Computed values

[r2SCANh] triclinic Na2Zn4W4SiO16F6 in P-1: total magnetic moment per formula unit = 0.00 μB
[DFT-r2SCAN] hexagonal SrAlGe in P-6m2: net magnetic moment = 0.00 μB per formula unit
[DFT-r2SCAN] trigonal LiB2C2 in P-3m1: total moment μ_tot = 0.00 μB per formula unit
[DFT (LDA)] tetragonal Fe4PtPd2Ni3 in P4mm (remark: another spin order may be lower): total magnetic moment = 13.28 μB/formula unit